DFT results

Formula, Space group, Functional, Remark, Total magnetic moment [μB per formula unit]
VMoF6, R-3, HISS, -, 5.00
CuC32N8F16, P-1, r2SCAN, the magnetic order is undecided, 1.00
CaNa2Ge, "Pmmn, orthorhombic", r2SCAN, -, 0.00
AlPrGe, "I41md, tetragonal", r2SCAN, other calculations of this phase find no net moment, 2.32
alpha-Hg3S2Cl2, I213, r2SCAN+rVV10, -, 0.00
CrLiO2, "Fd-3m, cubic", r2SCAN+U, -, 0.00
Mg5Te4S, "P21, monoclinic", r2SCAN+rVV10, -, 0.00
PdGeAs2, P212121, r2SCAN+rVV10, -, 0.00
PdLi, "Cmmm, orthorhombic", r2SCAN, -, 0.00
Ga2CaSe2S2, "Cccm, orthorhombic", r2SCANh, -, 0.00
FeMnSi, "P-62m, hexagonal", HSE06, -, 5.26
zinc-blende CdTe, "F-43m, cubic", HSE06+D3, -, 0.00
MnGa, P213, SCAN, another spin order may be lower, 3.21
HgMn3Te4, I-42m, r2SCAN+rVV10, -, 0.00
NiCo2V3Si3, "P3m1, trigonal", PBE, another spin order may be lower, 0.53
AlPO4, "P42/m, tetragonal", r2SCAN+rVV10, -, 0.00
schafarzikite-type NiSb2O4, -, PBE, not the ground state, 2.00
Gd2Si2O7, "P-1, triclinic", r2SCAN, the magnetic order is undecided, 0.00
VSn2I6, C2/m, r2SCAN+rVV10, -, 3.00
SnIn4Te4, "I-43m, cubic", r2SCAN+rVV10, -, 0.00
CuAsF6, "P-31c, trigonal", r2SCAN, -, 0.00
Ni3Pt2Co2, "R3m, rhombohedral", r2SCAN, another spin order may be lower, 6.69
RhTiP, "F-43m, cubic", r2SCAN, -, 0.00
CdHg2SeS2, "Imm2, orthorhombic", r2SCAN+rVV10, -, 0.00